Task: estimate the r2SCAN meta-GGA result for Pt₂PbSb (Pmmn, no. 59).
Answer: total magnetic moment 0.00 μB/formula unit

Task: estimate the GGA-PBEsol result for Ni3GeS (Pmc21).
Answer: net magnetic moment per f.u. 0.00 μB

Q: What does r2SCAN+rVV10 give for Tc₃Ge₂As (P2₁2₁2₁, no. 19)?
A: The magnetic moment is 0.00 μB per formula unit.

Q: What does r2SCAN meta-GGA give for Ir₂Co₃Ag (Pmm2, no. 25) (remark: another spin order may be lower)?
A: The total spin moment per formula unit is 5.95 μB.

Q: What does r2SCAN+U give for Zn₂Ni₃O₈ (C2/m, no. 12)?
A: The total magnetic moment per formula unit is 0.00 μB.

Q: What does HSE06 hybrid DFT give for EuI3O9 (P21/c)?
A: The total magnetic moment is 6.00 μB per formula unit.

Q: What does r2SCAN meta-GGA give for Cs2HgBr4 (Pnma)?
A: The net magnetic moment is 0.00 μB/formula unit.

Q: What does r2SCAN+U+rVV10 give for NbVO4 (I41md)?
A: The total magnetic moment is 2.00 μB per formula unit.

Q: What does GGA-PBEsol give for Ca₂CdNiO₆ (P4/mmm, no. 123) (remark: another spin order may be lower)?
A: The total spin moment per formula unit is 1.66 μB.

Q: What does LDA (VWN) give for Sr₂MnPtO₆ (P4/mmm, no. 123) (remark: another spin order may be lower)?
A: The magnetic moment is 3.02 μB per formula unit.

Task: estimate the DFT-LDA result for CaCu5-type LaCo5 (P6/mmm).
Answer: total spin moment 6.47 μB/formula unit

Q: What does r2SCAN meta-GGA give for NiOsO₄ (Cmmm, no. 65)?
A: The total magnetic moment is 1.0 μB/formula unit.

Q: What does HSE06 hybrid DFT give for Mg2H2Se (P-3m1)?
A: The net magnetic moment is 0.00 μB per formula unit.

Q: What does optB86b-vdW give for CrCo₅Ga₄ (P4/mmm, no. 123)?
A: The net magnetic moment per f.u. is 3.62 μB.

Q: What does r2SCAN meta-GGA give for ScTiCo₄Al₂ (P4/mmm, no. 123)?
A: The magnetic moment per formula unit is 0.00 μB.

Task: estimate the r2SCAN+rVV10 result for TlCuO₂ (Cmcm, no. 63).
Answer: total magnetic moment 0.00 μB/formula unit

Task: estimate the r2SCAN+rVV10 result for Rb₂NbBr₄Cl₂ (I4/mmm, no. 139).
Answer: total magnetic moment 0.00 μB/formula unit

Task: estimate the r2SCAN meta-GGA result for Th₂PaPt₄ (P1̄, no. 2).
Answer: magnetic moment per formula unit 0.00 μB

Q: What does r2SCAN+rVV10 give for K₂NaBi (P6₃/mmc, no. 194)?
A: The total magnetic moment per formula unit is 0.00 μB.

Q: What does r2SCAN meta-GGA give for 1:2 ordered perovskite barium zinc tantalate?
A: The total spin moment is 0.00 μB/formula unit.

Q: What does GGA-PBE give for Mn₂AuSi (P4/mmm, no. 123)?
A: The net magnetic moment is 0.00 μB/formula unit.

Q: What does GGA-PBE give for fluorite-type LaH2 (Fm-3m)?
A: The net magnetic moment is 0.00 μB per formula unit.

Q: What does GGA-PBEsol give for tetragonal germanium phosphide (I4mm, no. 107)?
A: The magnetic moment per formula unit is 0.00 μB.

Task: estimate the rVV10 result for NiCoS₂ (P4̄m2, no. 115) (remark: not the ground state).
Answer: magnetic moment 1.07 μB per formula unit